Compound; Symmetry; System; Functional; Calculated band gap [eV]
Ta-V-W-Mn compound Ta₄VWMn₂; P4/mmm; superlattice with 1/1 periodicity; mBEEF; 0.00
lead selenide PbSe₂; Pa3̄; (111) biaxial strain, ε = +1.2%; r2SCAN; 0.60
CsCl-type PuTe; -; -; HSE06; 0.00
NbSeS; P3m1; superlattice with 3/3 periodicity; vdW-DF3-opt1; 0.00